DFT results

Formula, Symmetry, Method, Remark, Result
KGeIO6, P312, DFT-r2SCAN, -, I 5p orbital occupancy per atom 1.5; occupied I 5p band center relative to the valence band maximum -5.57 eV; O 2p orbital occupancy per atom 4.9; occupied O 2p band center relative to the valence band maximum -1.91 eV
NiLa2Ba, R-3m, DFT-r2SCAN, -, mean Ba Bader volume 50.7 Å^3; mean La Bader volume 38.2 Å^3; mean Ni Bader volume 28.8 Å^3
Y3AsO6, Cmc21, DFT-r2SCAN, -, E_hull 72 meV per atom; cohesion energy 6.42 eV atom⁻¹; density 5.13 g/cm3
LiB28N28, P-1, r²SCAN+D4, the magnetic order is undecided, maximum on-site magnetic moment 0.08 μ_B; magnetization 0.02 T
MgMn2Fe2P4O16, Pm, r²SCAN+U, -, mean Bader charge on magnesium atoms 1.77 e; mean Bader charge on manganese atoms 1.71 e; mean Bader charge on iron atoms 1.87 e; mean Bader charge on phosphorus atoms 3.87 e; mean Bader charge on oxygen atoms -1.53 e
YbSi2, I41/amd, DFT-r2SCAN, -, imaginary part of the dielectric constant due to interband transitions at 0.5 eV 67; imaginary part of the dielectric constant due to interband transitions at 0.75 eV 50; imaginary part of the dielectric constant due to interband transitions at 1 eV 44; imaginary part of the dielectric constant due to interband transitions at 1.25 eV 33; imaginary part of the dielectric constant due to interband transitions at 1.5 eV 30; imaginary part of the dielectric constant due to interband transitions at 2 eV 20
Pa4TlLi3S12, Im-3, DFT-r2SCAN, -, average volume per atom 24 Å3/atom
BiP3O9, P21/c, DFT-HSE06, -, computed E_gap 6.2 eV
C9H8N3O5SV, P21/m, r²SCAN+rVV10, -, V 3d orbital occupancy per atom 3.0; occupied V 3d band center relative to the valence band maximum -3.91 eV; C 2p orbital occupancy per atom 2.6; occupied C 2p band center relative to the valence band maximum -5.49 eV; O 2p orbital occupancy per atom 4.7; occupied O 2p band center relative to the valence band maximum -3.99 eV
Sc3AsS3, Cm, v2-sregTM, -, onset energy of strong light absorption (abs. coeff. 10/μm) 2.591 eV; optical reflectivity at a wavelength of 589 nm 26.17 %; n at 589 nm 3.085; 589 nm extinction coefficient 0.162; n at 193 nm 1.333; 193 nm extinction coefficient 1.246
ZnGa2SnN4, I-42m, DFT-HSE06, -, computed E_gap 1.9 eV
ZnHg2O3, Cc, DFT-PBEsol, -, G_Hill 19.27 GPa; E_Hill 54.18 GPa; max. Γ phonon freq. (computed cell) 543.6 cm^-1; Poisson's ratio (Hill) 0.406; polycrystalline longitudinal elastic wave velocity v_l 3.576 km s⁻¹; aggregate shear-wave velocity V_S 1.425 km s⁻¹